Simulation summary

We ran DFT-r2SCAN on Pt9RhY2 in P4/mmm and found that its resistivity times mean free path along worst axis is 27.0 ×10⁻¹⁶ Ω m² and its spin polarisation of current is 8 %.